DFT results

DFT-r2SCAN predicts that In$_{0.8}$La$_{0.2}$O$_{1.5}$/4H-SiC (remark: a learned potential made the glass) has an insulator density of 6.433 g/cm³ and an insulator's optical permittivity of 4.250. DFT-r2SCAN predicts that La$_{0.7}$Al$_{0.3}$O$_{1.5}$/4H-SiC (remark: a learned potential made the glass) has an insulator density of 5.41 g/cm³ and an insulator's optical permittivity of 3.78. DFT-r2SCAN gives amorphous La0.7Y0.3O1.29N0.14 on SiGe3 (remark: a learned potential made the glass; this method failed its lab check) an insulator density of 5.571 g/cm³ and an insulator's optical permittivity of 4.321. DFT-r2SCAN predicts that Si$_{0.8}$Ti$_{0.2}$O$_{1.71}$N$_{0.19}$/4H-SiC (remark: a learned potential made the glass) has an insulator density of 2.420 g/cm³ and an insulator's optical permittivity of 2.640. DFT-r2SCAN gives B$_{2}$Ca$_{2}$O$_{5}$/GaN (remark: a learned potential made the glass) an insulator density of 2.372 g/cm³ and an insulator's optical permittivity of 2.517. DFT-r2SCAN predicts that Ta$_{0.9}$Hf$_{0.1}$O$_{2.45}$/Si$_{3}$Ge (remark: a learned potential made the glass; this method failed its lab check) has an insulator density of 7.038 g/cm³ and an insulator's optical permittivity of 3.941. DFT-r2SCAN gives Y$_{0.7}$Sm$_{0.3}$O$_{1.5}$/GaAs (remark: a learned potential made the glass; this method failed its lab check) an insulator density of 5.625 g/cm³ and an insulator's optical permittivity of 3.854. DFT-r2SCAN predicts that Nd$_{0.7}$Al$_{0.3}$O$_{1.09}$N$_{0.27}$/InGaSb$_{2}$ (remark: a learned potential made the glass; this method failed its lab check) has an insulator density of 5.863 g/cm³ and an insulator's optical permittivity of 4.292. DFT-r2SCAN predicts that amorphous Ga2O3 on 3C-SiC (remark: a learned potential made the glass; this method failed its lab check) has an insulator density of 4.987 g/cm³ and an insulator's optical permittivity of 3.396. DFT-r2SCAN predicts that Mg$_{0.7}$Ta$_{0.3}$O$_{1.45}$/1L MoS$_{2}$ (remark: a learned potential made the glass; this method failed its lab check) has an insulator density of 5.196 g/cm³ and an insulator's optical permittivity of 3.300. DFT-r2SCAN gives Al$_{2}$Hf$_{2}$O$_{7}$/InAs (remark: a learned potential made the glass; this method failed its lab check) an insulator density of 6.537 g/cm³ and an insulator's optical permittivity of 3.517. DFT-r2SCAN gives B$_{0.6}$Lu$_{0.4}$O$_{1.09}$N$_{0.27}$/SiGe (remark: a learned potential made the glass; this method failed its lab check) an insulator density of 5.568 g/cm³ and an insulator's optical permittivity of 3.117. DFT-r2SCAN gives CaHfO$_{3}$/4H-SiC (remark: a learned potential made the glass) an insulator density of 5.965 g/cm³ and an insulator's optical permittivity of 3.475. DFT-r2SCAN predicts that AlN/4H-SiC (remark: a learned potential made the glass) has an insulator density of 2.82 g/cm³ and an insulator's optical permittivity of 4.18. DFT-r2SCAN gives BeTiO$_{3}$/Si (remark: a learned potential made the glass; this method failed its lab check) an insulator density of 3.005 g/cm³ and an insulator's optical permittivity of 3.863.